Calculated properties

crystal & space group & system & method & remark & result \\
\hline
FeScF6 & R-3 & - & r2SCAN+U & - & rms displacement of Fe along c at 298 K 0.076 angstrom; root mean square atomic displacement (Fe, ⊥ c, 298 K) 0.079 angstrom; rms displacement of Sc along c at 298 K 0.077 angstrom; root mean square atomic displacement (Sc, ⊥ c, 298 K) 0.080 angstrom; rms displacement of F along c at 298 K 0.124 angstrom; root mean square atomic displacement (F, ⊥ c, 298 K) 0.119 angstrom \\
KCuSn2 & Cmcm & - & DFT-r2SCAN & - & λep⟨(ħω)²⟩ with the r²SCAN functional 46 meV²; ω_log (r2SCAN) 8.9 meV \\
C5H5NICl & P2_1/m & - & r2SCAN+rVV10 & - & computed E_gap 2.38 eV \\
YPdAg & Cmcm & - & DFT-r2SCAN & - & net spin moment 0.00 μB per atom \\
ZrMnO4 & P2_1/c & - & DFT-r2SCAN & - & average volume per atom 11.0 Å3/atom \\
NbW3S3Se5 & P3m1 & neutral S vacancy (site 1 of 3), 36-atom cell, from the pure elements & DFT (LDA) & doubtful: it includes the strain energy of another functional's geometry & formation energy 3.95 eV \\
HfTaFe2 & Fm-3m & - & DFT-r2SCAN & - & average Bader volume of Hf 13.1 Å^3; average Bader volume of Ta 15.9 Å^3; average Bader volume of Fe 15.3 Å^3 \\
aktashite (Cu6Hg3As4S12) & - & - & DFT-r2SCAN & - & Cu–S nearest-neighbor distance 2.26 angstrom; As–S nearest-neighbor distance 2.28 angstrom; Hg–S nearest-neighbor distance 2.54 angstrom \\
o-SiP2 & Pnma & at 600 K & r2SCAN+rVV10 & - & lattice heat conductivity 17 W/m·K; isotopically pure lattice thermal conductivity 17 W/m·K; phonon thermal conductivity for a grain size of 100 nm 9.6 W/m·K; phonon thermal diffusivity Dph 8.9 mm²/s; isochoric heat capacity per unit volume 1.90 MJ/(m³ K); mode-heat-capacity-weighted average anharmonic linewidth as a percentage of frequency 0.92 \\
VCr2Si6 & C222 & - & DFT-r2SCAN & - & spontaneous magnetization 0.11 T; spin polarization at EF -81 % \\
ordered AlP0.25As0.25Sb0.5 & Cm & +3% uniaxial strain along [001], other dimensions held & DFT-HSE06 & doubtful & electron effective mass m* 0.33 m_0 \\
Pd5As & C2/m & - & DFT-r2SCAN & - & elastic stiffness constant C44 63.0 GPa; elastic stiffness constant C55 34.0 GPa; elastic stiffness constant C66 50.1 GPa; elastic stiffness constant C15 1.8 GPa; elastic stiffness constant C25 16.1 GPa; elastic stiffness constant C35 -2.3 GPa \\